DFT results

Compound & Symmetry & System & Theory & Remark & Result \\
\hline
tetragonal RbNaMg2As2 & #99 & - & r²SCAN+rVV10 & - & mean Bader effective charge QB of Rb 0.72 e; mean Bader effective charge QB of Na 0.83 e; mean Bader effective charge QB of Mg 1.58 e; mean Bader effective charge QB of As -2.35 e \\
orthorhombic Li2PdO2 & #71 & substitutional Cl on the O site & r²SCAN with HSE06 band edges & further charges may be stable & unpaired electron count at charge +1 0.00; unpaired electron count at charge 0 1 \\
orthorhombic Ti3Nb3Si4 & #38 & - & DFT (r2SCAN) & - & plasma energy ħω_p 2.81 eV; root-mean-square Fermi velocity 3.85 ×10⁵ m/s; ρ0λ product 25.1 ×10⁻¹⁶ Ω m²; lowest plasma frequency ωp 2.28 eV; largest principal plasma frequency 3.62 eV; figure of merit ρλ along the optimal transport axis 15.6 ×10⁻¹⁶ Ω m² \\
hexagonal SrCaAs2 & #189 & - & r²SCAN + spin-orbit coupling & The undoped crystal's own electrons and holes change the coefficient by 10 μV/K or more up to 10¹⁸ per cm³ at 300 K, up to 10¹⁹ at 600 K and up to 10²⁰ at 900 K, and the second set's often at heavier doping and lower temperature too. Those values, of which some even have their sign reversed, hang on the gap, and on giving electrons and holes the same relaxation time. r2SCAN usually makes a gap too narrow. HSE06 gives these bands a gap of 0.57 eV & σaa/τ at zero doping and T = 300 K 0.0068 ×10¹⁸ per Ω m s; σaa/τ at zero doping and T = 600 K 0.24 ×10¹⁸ per Ω m s; σaa/τ at zero doping and T = 900 K 0.92 ×10¹⁸ per Ω m s; ratio of c-axis electrical conductivity to relaxation time at 300 K without doping 0.055 ×10¹⁸ per Ω m s; ratio of c-axis electrical conductivity to relaxation time at 600 K without doping 2.0 ×10¹⁸ per Ω m s; ratio of c-axis electrical conductivity to relaxation time at 900 K without doping 8.4 ×10¹⁸ per Ω m s \\
monoclinic HfZr5C6 & #12 & - & revTPSS & - & E_f -1.00 eV atom⁻¹ \\
orthorhombic Ag2SnSTe2 & #36 & - & HISS & - & atomic volume 30.1 A^3/atom \\
triclinic CsSrCo2Br8 & #2 & - & r²SCAN+U+rVV10 & - & E_f -1.22 eV atom⁻¹ \\
tetradymite (Bi2Te2S) & R-3m & interstitial Te, in the growth that favours it most & r²SCAN+rVV10 with HSE06 band edges & further charges may be stable & defect formation energy at the valence band maximum (q = -2) 4.01 eV \\
LiPd (10-10) deposited on cubic lanthanum aluminate (110), coincidence cell 2 & - & - & r²SCAN+rVV10 & - & minimum interfacial distance 1.87 Å \\
L21 Pd2TiSn & - & neutral Sn vacancy, Sn-rich & DFT (r2SCAN) & Another defect let the crystal relax to a form that is 5 meV per atom lower, so the crystal may be unstable, though in a metal so small a gain may come from the sampling of k-points & unrelaxed E_form 2.66 eV; total magnetic moment change ΔM 0.0 μB \\
rhombohedral Hf3SnO8 & #166 & at 15 GPa & DFT (r2SCAN) & - & hole effective mass (harmonic mean over directions) 0.883 m_0 \\
monoclinic Ta5Nb4Rh2 & #12 & - & DFT (r2SCAN) & - & nearest-neighbour bond length d(Ta–Rh) 2.78 Å; shortest Ta–Ta bond length 2.80 Å; shortest Nb–Nb bond length 2.81 Å; nearest-neighbour bond length d(Nb–Rh) 2.81 Å \\
monoclinic ZrTi2SnS8 & #10 & +1.5% biaxial strain in the (001) plane, other dimensions held & HSE12s & - & computed minimum vertical band gap 1.313 eV \\
tetragonal Sc2Ta2N & #98 & - & DFT (r2SCAN) & the magnetic order is undecided & total magnetic moment per atom 0.00 Bohr magnetons per atom \\
monoclinic C18H12F2O6 & #14 & - & r²SCAN+rVV10 shifted to the HSE06 gap & - & absorption threshold for vertical transitions at α = 1 μm⁻¹ 4.96 eV; computed absorption onset relative to the band gap 0.01 eV; absorption threshold for vertical transitions at α = 10 μm⁻¹ 5.26 eV; absorption coefficient at 589 nm from direct transitions 0.00 per μm; ideal solar cell efficiency η (thickness L = 0.5 μm, direct absorption) 0.0 % \\
orthorhombic BiHf23O48 & #22 & - & DFT (r2SCAN) & - & total magnetic moment per atom 0.00 Bohr magnetons per atom \\